First-principles data

| Compound | Space group | Case | Theory | Remark | Result | measured |
|---|---|---|---|---|---|---|
| BaCo4Sb12 | Im-3 | - | r2SCAN | - | formation energy from the elements -0.23 eV atom⁻¹ | - |
| orthorhombic Cu2C2N3H2Cl2 | No. 74 | - | r2SCAN | - | crystal density 3.05 g/cm³ | - |
| rhombohedral BaIr6Ga12 | No. 166 | - | r2SCAN | - | L* 75; CIELAB a* -3; b* 1; C* 3 | - |
| monoclinic C13H10O4S2 | No. 11 | - | r2SCAN+rVV10 | - | formation energy relative to the convex hull 246 meV atom⁻¹; cohesive energy per atom 5.08 eV atom⁻¹; crystal density 1.65 g/cm³ | - |
| trigonal BaGaSiH | No. 156 | - | r2SCAN+SOC | - | r2SCAN gap with SOC 0.76 eV | - |
| hexagonal KInSi | No. 187 | - | PBEsol | without LO-TO splitting | highest phonon wavenumber at q = 0 (without LO–TO splitting) 321 cm-1 | - |
| 2H-WSe2 | - | ruthenium interstitial | r2SCAN+rVV10 with HSE06 band edges | - | unpaired electron count at charge +2 0.00; unpaired electron count at charge 0 2; unpaired electron count at charge -1 1; unpaired electron count at charge -2 0.00 | - |
| tetragonal VCrIr6 | No. 123 | - | EV93 | - | magnetic moment 0.19 μB per atom | - |
| monoclinic RbNaRe2O8 | No. 12 | - | r2SCAN shifted to the HSE06 gap | - | static index of refraction (electronic only) 1.82; electronic part of the relative permittivity (ε_el) 3.30; refractive index at 589 nm 1.85; optical birefringence (λ → ∞) 0.021; birefringence (λ = 589 nm) 0.023; V-number 32 | - |
| trigonal BaSrAu2In2 | No. 164 | - | r2SCAN | - | average atomic basin volume of barium from Bader analysis 29.1 Å^3; average atomic basin volume of strontium from Bader analysis 19.2 Å^3; average atomic basin volume of gold from Bader analysis 34.5 Å^3; average atomic basin volume of indium from Bader analysis 28.9 Å^3 | - |
| rhombohedral BaAl2TiO6 | No. 155 | - | PBEsol | - | m_e* 1.05 m_e | - |
| rhombohedral Mg3WO6 | No. 148 | - | r2SCAN | - | stiffness coefficient c15 26.0 GPa | - |
| Fm-3m Ag(110) on Pnma CaMnO3(100) | - | - | r2SCAN+rVV10 | - | shortest nearest-neighbour distance across the interface 2.18 Å; dipole-induced potential shift at the interface -1.82 eV | - |
| tetragonal Ca2Pt4Ge3As | No. 115 | - | r2SCAN | - | width of the hyperbolic region 0.00 eV; average interband contribution to Im(ε) in the 800–2500 nm range 38 | - |
| monoclinic Mg2Pd2Au3 | No. 12 | - | r2SCAN | - | V_zz(Mg) 0.37 ×10²¹ V/m²; electric field gradient asymmetry η at the magnesium nucleus 0.10; absolute value of the nuclear quadrupole coupling constant of magnesium 1.79 MHz; highest zero-field quadrupole resonance frequency of the Mg nuclei 0.535 MHz; V_zz(Pd) 3.93 ×10²¹ V/m²; electric field gradient asymmetry η at the palladium nucleus 0.29 | - |
| cubic Xe | No. 225 | - | HSE06+D3 | - | unit-cell edge length a 6.616 Å; crystal density 3.012 g/cm³; average nearest-neighbor distance 4.678 Å; minimum distance from Xe to any other atom 4.678 Å | a = 6.24 Å (fcc); Xe (fcc, Fm-3m): density 3.78 g/cm³ (4 K) |